Calculated properties

- ScB2(0001) [P6/mmm] contact to Te2O5(001) [P21]: r2SCAN+rVV10 with HSE06 band edges (remark: this method failed a lab check: a barrier's change between two metals on one substrate) electron barrier 0.63 eV, hole barrier 2.70 eV
- Mg2Rh5GeSi2 in P4/mbm, tetragonal: r2SCAN formation energy -0.74 eV/atom
- Fe4NiPd2Pt2 in C2/m, monoclinic: r2SCAN site moments (Ni) 0.93 μB, site moments (Pd) 0.31 μB, site moments (Pt) 0.42 μB
- Na3SmBr6 in R-3, rhombohedral, samarium-on-sodium antisite, 6c site at fractional coordinates (0, 0, 0.31), growth optimized for forming this defect: r2SCAN+rVV10 with HSE06 band edges formation energy with Fermi level in mid gap -1.17 eV